formula, space group, case, method, γ [mJ/(mol K²)], measured
TaRu5Si4, "P4/mmm, No. 123", "+1.5% biaxial strain in the (110) plane, other dimensions held", PBEsol+DMFT, 8.47, -
CoCu4, "R-3m, No. 166", -, PBEsol+DMFT, 30.455, -
palladium silicide (Pd2Si), "Fm-3m, No. 225", -, PBEsol+DMFT, 3.945, Pd2Si (P-62m): Sommerfeld coefficient = 1.659 mJ/(mol K²) (low-temperature specific heat)
HfSnVS6, P312, -, PBEsol+DMFT, 20.709, -
TaVAsP, "Imm2, No. 44", -, PBEsol+DMFT, 1.356, -
NbSnS4, "C2/m, No. 12", -, PBEsol+DMFT, 9.000, -
RuVCoGa, "F-43m, No. 216", -, PBEsol+DMFT, 28.828, -
Mg4Co, C2/c, -, PBEsol+DMFT, 27.840, -
V3Te2Se4, "Cm, No. 8", -, PBEsol+DMFT, 24.840, -
WPd2, "Immm, No. 71", -, PBEsol+DMFT, 3.882, -
HfNiSi2(100), "P4/nmm, No. 129", 3.7 Å film, PBEsol+DMFT, 8.500, -
NiHf, "R-3m, No. 166", -, PBEsol+DMFT, 2.908, -